DFT results

Crystal; Symmetry; Theory; Conventional cell volume [Å³]; Number of atoms in the cell; Volume per atom [Å³]
trigonal La3S6Y; P3m1, no. 156; HSE; 258.5; 10; 25.85